First-principles data

* TiKO2 in R-3m, double counting: following, bands: r2scan, kelvin: 600: r2SCAN+DMFT at 600 K magnetic-ion contribution to the states at the poorer edge of the DMFT gap (0 if there is no gap or a wide band sets it) 0.00 %, electronic heat capacity coefficient by DMFT 19.6 mJ/(mol K²)
* amorphous nickel-molybdenum (55 at.% Ni and 45 at.% Mo): r²SCAN (remark: a learned potential made the glass) electronic density of states at the Fermi energy 0.95 per eV per atom, bare band specific-heat coefficient γ_b 2.6 ×10⁻⁴ k_B/K per atom
* InNi4Nd in F-43m: PBEsol+DMFT coefficient of the T-linear term in the electronic heat capacity 11.850 mJ/(mol K²)
* amorphous Sn17.4In6.7W6Zn3.4O66.4: r2SCAN+rVV10 (remark: a learned potential made the glass) lattice vibrational entropy at 300 K 2.53 k_B per atom, energy of zero-point motion 68.2 meV atom⁻¹
* Co2MnO5(OH) in Pmn21: r2SCAN, quasi-harmonic to first order, at constant pressure, with the electrons' part, if any heat capacity at constant pressure at 300 K (r2SCAN) 157 J/(mol K)
* Ir3CrLa2P4 in P-4m2: r²SCAN formation energy relative to the convex hull 0.0 meV atom⁻¹, cohesive energy (E_coh) 5.74 eV atom⁻¹, DOS at E_F 0.38 per eV per atom, bare Sommerfeld coefficient 8.9 mJ/(mol K²), density 9.92 g cm⁻³, ΔH_f (incl. SOC) -1.108 eV atom⁻¹
* 4H-SiC: PBEsol entropy (298.15 K) 17.192 J/(mol K) [experimental value: SiC (phase not stated): standard entropy 16.61 J/(mol K) (298.15 K)]
* amorphous Si20.9La14.1Al5.2O37.7N22.1: r2SCAN+rVV10 (remark: a learned potential made the glass) lattice vibrational entropy at 300 K 2.07 k_B per atom, energy of zero-point motion 86.7 meV atom⁻¹
* MgScAlO4 in P21/m: r2SCAN, harmonic first phonon band gap edge ratio from r2SCAN (upper/lower, 1 when there is no gap) 1, r2SCAN ZPE 78.9 meV atom⁻¹, r2SCAN vibrational entropy at 298 K 100.8 J/(mol K)
* LiNi2Zr2 in P4/mbm: PBEsol+DMFT coefficient of the T-linear term in the electronic heat capacity 11.850 mJ/(mol K²)
* Pd2IrFeLa2Sb4 in P4mm, 1 + 1 superlattice: PBEsol+DMFT coefficient of the T-linear term in the electronic heat capacity 17.64 mJ/(mol K²)
* VCsCl3 in P63/mmc: r2SCAN+U+rVV10 vibrational entropy at 50 K 29.5 J/(mol K), vibrational entropy at 100 K 73.0 J/(mol K), vibrational entropy at 200 K 140.5 J/(mol K), vibrational entropy at 298 K 186.0 J/(mol K), vibrational entropy at 600 K 270.5 J/(mol K), vibrational entropy at 1000 K 333.5 J/(mol K)
* L12 Fe3Ge, -1% uniaxial strain along [111]: PBEsol+DMFT coefficient of the T-linear term in the electronic heat capacity 134.12 mJ/(mol K²)
* Ca2Pt2Ga3Ge in Cm: r²SCAN formation energy relative to the convex hull 21 meV atom⁻¹, cohesive energy (E_coh) 4.32 eV atom⁻¹, DOS at E_F 0.34 per eV per atom, bare Sommerfeld coefficient 6.48 mJ/(mol K²), density 8.28 g cm⁻³, ΔH_f (incl. SOC) -0.823 eV atom⁻¹
* PtNi3Si4 in P21/m: r²SCAN isochoric molar heat capacity at 50 K 28.8 J/(mol K), isochoric molar heat capacity at 100 K 86.4 J/(mol K), isochoric molar heat capacity at 200 K 152.0 J/(mol K), isochoric molar heat capacity at 298 K 175.2 J/(mol K), isochoric molar heat capacity at 600 K 192.8 J/(mol K), isochoric molar heat capacity at 1000 K 196.8 J/(mol K)
* Ni2As3 in R-3c: r²SCAN formation energy relative to the convex hull 87 meV atom⁻¹, cohesive energy (E_coh) 3.78 eV atom⁻¹, DOS at E_F 0.46 per eV per atom, bare Sommerfeld coefficient 5.40 mJ/(mol K²), density 7.24 g cm⁻³